First-principles data

formula; space group; method; calculated E_gap [eV]
CrS6F2; C2/m; r2SCAN+rVV10; 0.87
Sr₁₀O(AsO₄)₆; P6̄; DFT-HSE06; 3.48